Calculated properties

Crystal & Symmetry & Theory & Result \\
\hline
Sc2GeTe4 & C2/m & DFT-PBEsol & cell volume V (Z = 2) 400.2 Å³; volume per atom 28.59 Å³ \\
CsAu & Pm-3m & SevenNet-0 (machine-learned potential) & volume of the conventional unit cell 83.62 Å³; number of formula units Z 1; volume per atom 41.81 Å³ \\
RbAuC2 & P4_2/mmc & DFT-r2SCAN & unit cell volume (Z = 2) 213.8 Å³ \\
BaSrCuNbO6 & F-43m & DFT-r2SCAN & unit-cell volume 506.4 Å³; number of formula units Z 4 \\